First-principles data

Within MACE-MPA-0 (machine-learned potential), ordered Mg$_{0.25}$Hg$_{0.75}$Te in Pm is found to have a conventional cell volume (8 atoms) of 291.7 Å³.

H$_2$TiTeO$_6$ in R$\bar{3}$ was studied in r2SCAN, where its conventional cell volume (hexagonal axes) equals 252.1 Å³ and its number of formula units Z equals 3.

tantalum tetrachloride (TaCl$_4$) in C2/m was studied in BLYP, where its conventional cell volume (20 atoms) equals 1497 Å³.

hexagonal zinc metatitanate was studied in PET-OMAD-S (machine-learned potential), where its conventional cell volume (hexagonal axes, 30 atoms) equals 307.0 Å³ and its volume per atom equals 10.23 Å³.

CrGa$_2$S$_4$ in P$\bar{3}$m1 was studied in LDA (remark: doubtful), where its conventional cell volume (Z = 1) equals 128.6 Å³.

Within MACE-MPA-0 (machine-learned potential), La$_2$CrNiO$_6$ in R$\bar{3}$ is found to have a conventional cell volume (hexagonal axes) of 362.7 Å³ and a number of formula units Z of 3.

YPdGe in F-43m was studied in PET-MAD-S 1.6 (machine-learned potential), where its conventional cell volume (Z = 4) equals 261.4 Å³ and its volume per atom equals 21.78 Å³.

In$_7$SnBi$_2$ in P$\bar{1}$ was studied in r2SCAN+rVV10, where its conventional cell volume (10 atoms) equals 276.8 Å³.

Ta$_5$N$_6$ in P6$_3$/mcm was studied in PET-OMat-S (machine-learned potential), where its conventional cell volume (Z = 2) equals 245.4 Å³.

Within r2SCAN, Rb2BrI in R-3m is found to have a conventional cell volume (hexagonal axes) of 551.2 Å³ and a number of formula units Z of 3.

Within vdW-DF2, TiNb2Mo3 in Cmm2 is found to have a conventional cell volume (Z = 2) of 211.7 Å³ and a volume per atom of 17.64 Å³.

Within PBEsol, AgAl4 in P-6m2 is found to have a conventional cell volume of 163.3 Å³ and a number of atoms in the cell of 10.

niobium diphosphide (NbP$_2$) in P6/mmm was studied in vdW-DF3-opt2, where its conventional cell volume (Z = 1) equals 44.30 Å³ and its volume per atom equals 14.77 Å³.

BaCu$_7$Ga$_6$ in Ibam was studied in r2SCAN, where its conventional cell volume equals 847.3 Å³ and its number of formula units Z equals 4.

Within LDA, Cr2Br5 in C2/c is found to have a conventional cell volume of 693.5 Å³, a number of atoms in the cell of 28 and a volume per atom of 24.77 Å³.

CuAgSb$_2$S$_4$ in Pmn2$_1$ was studied in PBEsol, where its conventional cell volume (Z = 2) equals 339.9 Å³ and its volume per atom equals 21.24 Å³.